Simulation summary

At the r2SCAN level, Y3Sc3IrGe2 [Amm2] shows a N(EF) with SOC of 0.49 per eV per atom.
At the r2SCAN level, cubic Sc6In2ON [Fm-3m] shows a CIELAB lightness L* of 75, an a* of -3, a CIE b* of -4 and a chroma C* of 5.
At the HISS+SOC level, Pb2CdI6 [P-31m] (at 1.5 GPa) shows a calculated Eg of 2.54 eV.
According to HSE06+BSE, SrGeP2O8 [C2/m] has a binding energy of the first direct exciton of 1.228 eV, a reflectance at 589 nm of 7.468 % and a 589 nm refractive index of 1.752.
At the r2SCAN+rVV10 level, triclinic C20H8NiS12 [P-1] shows a Vzz(Ni) of -14.2 ×10²¹ V/m², a η of the EFG at Ni of 0.22, an absolute value of eQV_zz/h at the nickel nucleus of 55.5 MHz and a highest pure quadrupole resonance frequency of nickel of 28.0 MHz.
At the PBEsol+DMFT level, tetragonal Pd10CoNi [I4/mmm] shows a largest lasting magnetic moment of any d shell in the paramagnetic regime of 1.927 μ_B and an instantaneous d-shell moment (maximum over sites) of 2.040 μ_B.
According to r2SCAN, cubic Ta3IrAl2C [Fd-3m] has a reflectance (λ = 450 nm) of 50 %, a reflectance (λ = 550 nm) of 51 %, a reflectance (λ = 633 nm) of 54 % and a reflectance (λ = 650 nm) of 55 %.
At the r2SCAN+rVV10 level, trigonal CsRbCeBr6 [P-31c] shows an absolute value of eQV_zz/h at the rubidium nucleus of 5.96 MHz, a highest pure quadrupole resonance frequency of rubidium of 2.98 MHz, a Vzz(Ce) of 1.27 ×10²¹ V/m², a η of the EFG at Ce of 0.00, a Vzz(Br) of 8.71 ×10²¹ V/m² and a η of the EFG at Br of 0.16.
According to r2SCAN+rVV10, rhombohedral Th3N4(0001)/orthorhombic SrZnO2(001) has a work per unit area to separate the interface into two free surfaces of 1.74 J m⁻², a smallest cross-interface atomic separation of 2.08 Å and a potential step due to the interface dipole of 0.00 eV.
According to r2SCAN, SrZrN2 [R-3m] has a G of 117 GPa and an E-modulus of 283 GPa.
At the mTASK level, hexagonal NbMoB4 [P6/mmm] (2/2 SL) shows a D(E) averaged from about 0.4 eV below to about 0.4 eV above EF of 0.379 states/eV per atom.
At the r2SCAN level, orthorhombic tricopper silicide (Cu3Si) [Imm2] shows a high-energy cut-off of the phonon spectrum of 42 meV.
At the r2SCAN+rVV10 level, monoclinic Ba2SnGeN [P2_1/m] shows a Ge–N nearest-neighbor distance of 1.86 Å, a Ba–N nearest-neighbor distance of 2.66 Å and a Sn–Ge nearest-neighbor distance of 2.68 Å.
At the r2SCAN+U level, Mg3Fe3O8 [R-3m] shows a plasma frequency ωp of 1.28 eV, a √⟨v_F²⟩ of 1.98 ×10⁵ m/s, a figure of merit ρ0λ of 61.4 ×10⁻¹⁶ Ω m², an ωp,min of 1.00 eV, a maximum plasma energy ħω_p of 1.72 eV and a ρ0λ along the best axis of 37.0 ×10⁻¹⁶ Ω m².
According to r2SCAN+rVV10, monoclinic CsZnGaAs2 [C2/m] has an electron mass parallel to the b-axis of 0.15 mₑ, a me* along a of 0.33 mₑ and an electron effective mass perpendicular to the ab plane of 1.7 mₑ.
At the HSE06 with spin–orbit coupling level, orthorhombic potassium monophosphide (KP) [P2_12_12_1] shows an intrinsic σ/τ at 900 K of 0.00011 ×10¹⁸ per Ω m s.
According to r2SCAN+U, trigonal Mg2MnO3 [P-3m1] has a magnetic moment per atom of 0.00 μB per atom.
At the r2SCAN level, orthorhombic Zr3InN [Cmcm] shows a CIELAB lightness L* of 75, an a* of 1, a CIE b* of 3 and a chroma C* of 3.
According to HSE06, monoclinic Cs3NdBi2Te6 [C2/m] (remark: 4f levels left out) has a calculated Eg of 2.31 eV.
At the r2SCAN level, tetragonal RbK3S2 [P-4m2] shows an average electron effective mass of 0.37 mₑ.
According to r2SCAN, orthorhombic GaAlO3 [Pna2_1] (T = 600 K) has an a-axis lattice thermal conductivity of a single 100 nm grain of 2.8 W/(m·K), an intragranular κ_lat along the b axis (grain size 100 nm) of 2.2 W/(m·K) and a lattice thermal conductivity along the c axis within a single 100 nm grain of 2.4 W/(m·K).
At the PBEsol level, Na2PbF2I4 [I4/mmm] shows an atomic volume of 30.3 Å³ per atom.
At the r2SCAN level, orthorhombic Sn2P [Cmcm] shows a 5s orbital population per Sn atom (occupied states) of 1.6, an occupied Sn 5s band center relative to the Fermi level of -6.84 eV, a 5p orbital population per Sn atom (occupied states) of 2.2, an occupied Sn 5p band center relative to the Fermi level of -3.93 eV, a 3p orbital population per P atom (occupied states) of 3.7 and an occupied P 3p band center relative to the Fermi level of -3.60 eV.
At the r2SCAN+U level, rhombohedral Ni2Fe3Sb(PO4)6 [R3] shows a magnitude of the Ni spin magnetic moment with spin-orbit coupling of 1.76 μ_B, a magnitude of the Fe spin magnetic moment with spin-orbit coupling of 4.02 μ_B and a net spin moment with SOC of 1.00 μB per formula unit.